DFT results

triclinic C11H16ClN3O6S2 in P-1 by r2SCAN+rVV10 -> mean Bader charge (C) 0.27 e, mean Bader charge (H) 0.18 e, mean Bader charge (O) -1.30 e, mean Bader charge (N) -1.38 e, mean Bader charge (S) 3.20 e, mean Bader charge (Cl) -0.21 e